[r2SCAN+U] ZnMnSnO4 [P4122], at 600 K: phonon thermal conductivity = 3.3 W/m·K, lattice thermal conductivity κ_pure of isotopically pure material = 3.3 W/m·K, lattice contribution to the thermal conductivity with 100 nm grains = 2.4 W/m·K, lattice component of thermal diffusivity = 1.0 mm²/s, C_V = 3.21 MJ/(m³ K), C_v-weighted anharmonic phonon linewidth as % of frequency = 5.6
[DFT-PBEsol] Mn₂FeAl₃ [P4/mmm, tetragonal], -1% isotropic strain within the (001) plane: a-axis length = 2.816 angstrom, lattice constant c = 9.138 angstrom, density = 5.654 g/cm3, average nearest-neighbor distance = 2.483 angstrom, shortest bond length from Al to its first coordination sphere = 2.427 angstrom, longest center-to-vertex distance in the Al coordination polyhedron = 3.181 angstrom
[DFT-r2SCAN] LaScNi₄ [F4̄3m, cubic]: average partial charge on lanthanum by Bader partitioning = 1.08 e, average partial charge on scandium by Bader partitioning = 1.48 e, average partial charge on nickel by Bader partitioning = -0.64 e
[DFT-r2SCAN] Ti₂PtAu [P4/mmm, tetragonal]: calculated E_g = 0.00 eV
[DFT-PBEsol] HfTi2SiC4 [P3m1]: conduction-band effective mass = 0.61 mₑ
[r2SCAN+U+rVV10] CsNiBr₃(112̄0) slab [P6₃/mmc, hexagonal], Br termination above CsNiBr: local magnetic moment of the topmost Ni atoms = 1.63 Bohr magnetons
[r2SCAN+rVV10 with HSE06 band edges] BaZnSnS₄ [Fdd2, orthorhombic], zinc-on-tin antisite, Wyckoff position 16b at (0.07, 0.38, 0.29) (remark: further charges may be stable): unpaired electron count at charge +2 = 0.00, unpaired electron count at charge 0 = 0.00, unpaired electron count at charge -1 = 1, unpaired electron count at charge -2 = 0.00
[r2SCAN+rVV10] SrBi [P4/mmm, tetragonal]: volume = 34.1 Å³ per atom